monoclinic CrAu5 (C2/m, no. 12) by r2SCAN -> electronic density of states N(EF) with SO coupling 0.30 per eV per atom
La2IrZn5 (Cmcm) by r2SCAN -> electronic density of states N(EF) with SO coupling 0.61 per eV per atom, cohesive energy per atom with spin-orbit coupling (SOC) 3.11 eV/atom
WMn2B4 (Immm) by r2SCAN -> electronic density of states N(EF) with SO coupling 0.30 per eV per atom, cohesive energy per atom with spin-orbit coupling (SOC) 5.92 eV/atom
cubic Er4Os7Ge6 (Im-3m, no. 229) by r2SCAN -> electronic density of states N(EF) with SO coupling 0.68 per eV per atom
rhombohedral TaNb6Co6 (R-3m, no. 166) by r2SCAN -> electronic density of states N(EF) with SO coupling 0.91 per eV per atom, cohesive energy per atom with spin-orbit coupling (SOC) 5.75 eV/atom
orthorhombic ZrTaIr2 (Amm2, no. 38) by r2SCAN -> electronic density of states N(EF) with SO coupling 0.57 per eV per atom, cohesive energy per atom with spin-orbit coupling (SOC) 7.26 eV/atom
Y2Hf3Si4 (P21/c) by r2SCAN -> electronic density of states N(EF) with SO coupling 0.60 per eV per atom, cohesive energy per atom with spin-orbit coupling (SOC) 5.87 eV/atom
Y5Pt2Sb (I4/mcm) by r2SCAN -> electronic density of states N(EF) with SO coupling 0.73 per eV per atom
tetragonal LaAgAuGe2 (I-4m2, no. 119) by r2SCAN -> electronic density of states N(EF) with SO coupling 0.26 per eV per atom
tetragonal HfTiMoRh (P4mm, no. 99) by r2SCAN -> electronic density of states N(EF) with SO coupling 0.78 per eV per atom
tetragonal CaPd14Bi (P4/mmm, no. 123) by r2SCAN -> electronic density of states N(EF) with SO coupling 1.13 per eV per atom
tetragonal Au8In (I4/mmm, no. 139) by r2SCAN -> electronic density of states N(EF) with SO coupling 0.30 per eV per atom
orthorhombic V11Ir (Immm, no. 71) by r2SCAN -> electronic density of states N(EF) with SO coupling 1.16 per eV per atom, cohesive energy per atom with spin-orbit coupling (SOC) 4.99 eV/atom
monoclinic ordered TiTe0.5Se1.5 (C2/m, no. 12) by r2SCAN+rVV10 -> electronic density of states N(EF) with SO coupling 0.28 per eV per atom
hexagonal BaPt2Zn3 (P6/mmm, no. 191) by r2SCAN -> electronic density of states N(EF) with SO coupling 0.33 per eV per atom
monoclinic Ag5TeO5 (C2/m, no. 12) by r2SCAN -> electronic density of states N(EF) with SO coupling 0.07 per eV per atom
Mg2Ir3Sn (P-3m1) by r2SCAN -> electronic density of states N(EF) with SO coupling 0.19 per eV per atom
Ba5SrBi4 (C2/m) by r2SCAN+rVV10 -> electronic density of states N(EF) with SO coupling 0.09 per eV per atom
YCoIrB2 (I-4m2) by r2SCAN -> electronic density of states N(EF) with SO coupling 0.30 per eV per atom, cohesive energy per atom with spin-orbit coupling (SOC) 6.15 eV/atom
hexagonal CaIr3Si2 (P6/mmm, no. 191) by r2SCAN -> electronic density of states N(EF) with SO coupling 0.30 per eV per atom, cohesive energy per atom with spin-orbit coupling (SOC) 5.92 eV/atom
tetragonal Sr2YRh4Sb3 (P-4m2, no. 115) by r2SCAN -> electronic density of states N(EF) with SO coupling 0.48 per eV per atom
monoclinic Ag5BiSe4 (C2/m, no. 12) by r2SCAN -> electronic density of states N(EF) with SO coupling 0.002 per eV per atom
orthorhombic TaCuGaAl (Pmmm, no. 47) by r2SCAN -> electronic density of states N(EF) with SO coupling 0.23 per eV per atom
TaNiB (P21/m) by r2SCAN -> electronic density of states N(EF) with SO coupling 0.30 per eV per atom, cohesive energy per atom with spin-orbit coupling (SOC) 6.74 eV/atom
V2Pd9Au (P4/mmm) by r2SCAN -> electronic density of states N(EF) with SO coupling 0.88 per eV per atom
BaGe2Te4 (I4/m) by r2SCAN+rVV10 -> electronic density of states N(EF) with SO coupling 0.25 per eV per atom
tetragonal Sr2Ni4InSn3 (P-4m2, no. 115) by r2SCAN -> electronic density of states N(EF) with SO coupling 0.64 per eV per atom
orthorhombic RhIrB (Fdd2, no. 43) by r2SCAN -> electronic density of states N(EF) with SO coupling 0.94 per eV per atom, cohesive energy per atom with spin-orbit coupling (SOC) 6.19 eV/atom
cubic MgPdSn (F-43m, no. 216) by r2SCAN -> electronic density of states N(EF) with SO coupling 0.42 per eV per atom
cubic ordered Hf0.5Zr0.5Fe2 (F-43m, no. 216) by r2SCAN -> electronic density of states N(EF) with SO coupling 0.56 per eV per atom, cohesive energy per atom with spin-orbit coupling (SOC) 5.23 eV/atom
trigonal La3SbSe2 (P-3m1, no. 164) by r2SCAN+rVV10 -> electronic density of states N(EF) with SO coupling 0.45 per eV per atom
rhombohedral Ir2AuIn4 (R-3m, no. 166) by r2SCAN -> electronic density of states N(EF) with SO coupling 0.45 per eV per atom